Rh2ZnB (R3m) by r²SCAN => formation energy per atom -0.37 eV/atom
BaAgAs (P6₃/mmc) by r2SCAN+rVV10 => formation energy per atom -0.95 eV/atom
PbSe2 (Pa-3), O on Se's site, in the growth that favours it most by r2SCAN+rVV10 with HSE06 band edges (remark: further charges may be stable) => formation energy for E_F in the middle of the band gap -1.01 eV
TaH (Cccm) by HSE => average DOS within approximately ±0.2 eV of the Fermi level 0.184 states/eV per atom, mean Fermi speed 7.973 10⁵ m/s
Ba3U2VO9 (P-3m1) by r2SCAN+U => volume per atom 15.7 Å3/atom
Zn₂TeSe (R3m), Zn vacancy, position 3a, x/a = 0, y/b = 0, z/c = 0.49 by HSE => acceptor ionization energy (0/1−) 0.06 eV, (0/1−) defect level below the bottom of the conduction band 1.48 eV, (1−/2−) defect level above the top of the valence band 0.25 eV, (1−/2−) defect level below the bottom of the conduction band 1.30 eV
Ca₃Mn₂O₆(001) slab (I4/mmm), Mn termination above 2 O and, on the other side, Ca termination above O by r2SCAN+U => mean specific surface energy 1.12 J/m2, offset of the empty surface band minimum below the bulk CBM 0.42 eV, mean direction-averaged surface stress (tensile positive) 1.7 N/m
ZrCuZn (Immm) by r²SCAN => resistivity–mean free path product along the worst axis 26.2 ×10⁻¹⁶ Ω m²
Ba2HgCu (R3m) by HISS => volume per atom 41.9 Å3/atom
L12 Pt₃Pb, valence-band holes by HSE06 + SOC => (PF/τ)_max (300 K) 14 ×10¹⁰ W/(m K² s), (PF/τ)_max (600 K) 28 ×10¹⁰ W/(m K² s), (PF/τ)_max (900 K) 28 ×10¹⁰ W/(m K² s)
Ba₂Sr(PO₄)₂ (R3̄m), conduction-band electrons by HSE06 + SOC => (PF/τ)_max (300 K) 13 ×10¹⁰ W/(m K² s), (PF/τ)_max (600 K) 31 ×10¹⁰ W/(m K² s), (PF/τ)_max (900 K) 52 ×10¹⁰ W/(m K² s)
Sr₄Pt₂Al₃ (C2/m) by r²SCAN => Drude plasma frequency 2.87 eV, Fermi velocity v_F (rms) 4.67 ×10⁵ m/s, figure of merit ρ_0λ 30.9 ×10⁻¹⁶ Ω m², ħω_p,min 2.29 eV, maximum plasma frequency 3.65 eV, ρλ product along the best axis 21.5 ×10⁻¹⁶ Ω m²
RbPbRhF₆ (F4̄3m), at a pressure of 6 GPa by LDA => volume per atom 12.6 Å3/atom
CrMnFe6 (R-3m) by r²SCAN => CIE L* 82, a* 0.00, CIE b* 3, CIELAB chroma 3
Sr2RuNbO6 (I4/m), (211) surface by r²SCAN => surface energy 1.46 J/m2
α-La₂S₃ by GGA-PBEsol => formation energy per atom -2.25 eV/atom; vs measured: formation enthalpy = -1184.1 kJ/mol (rhomb, 298 K)
RuCu2Al (Pmmm) by GGA-PBEsol => incompressibility 191 GPa
AgHg2InS4 (Cm), Na on Hg's site by a hydrogen-like model (on r2SCAN+rVV10's band mass) (remark: a hydrogen-like estimate) => energy of the defect's acceptor level (E_VBM = 0) 0.02 eV, depth of the defect's deepest level from the nearer band edge 0.02 eV
Ba₄TiNb₃O₁₂ (Im3̄m) by r2SCAN+U (remark: metallic, and in good metals electrons carry most of the heat) => B/G ratio 1.75, longitudinal speed of sound 7.00 km s⁻¹, transverse sound velocity 3.98 km s⁻¹, mean sound velocity v_m 4.43 km s⁻¹, Debye temperature 553 K, minimum lattice thermal conductivity κ_min 1.5 W/m-K
AgInAl₄Te₈ (C2) by r2SCAN+rVV10 and r2SCAN => vibrational frequency with the highest IR intensity 252 cm⁻¹, integrated intensity of the strongest infrared absorption band 759 km/mol, sum of IR intensities 3431 km/mol, largest ω_LO among the polar modes 354 cm⁻¹
Ba₂Nd₂Cu₂Ti₂O₁₁(112) slab (P4/mmm), Cu termination above O (out of TiO₂), half a layer of Ba₂O₂, 2 O, TiO (out of TiO₂) and Nd₂O, from the bulk band edges by r²SCAN (remark: 4f levels left out) => surface ionization potential (IP) 4.66 eV
Ag₃Al (R3̄m) by HSE12s => calculated energy band gap 0.00 eV
MgTi₂O₅(001) on a Ga₂Te₅(100) substrate by r2SCAN+rVV10 with HSE06 band edges => valence band offset ΔE_v (positive if lower in the substrate) -0.57 eV, conduction band offset ΔE_c (positive if lower in the substrate) 2.39 eV
Ruddlesden–Popper Ba₃Sn₂O₇ by r²SCAN => hull distance 0.0 meV atom⁻¹, cohesion energy 5.26 eV/atom, calculated density 6.81 g/cm3, formation energy with SOC -2.548 eV/atom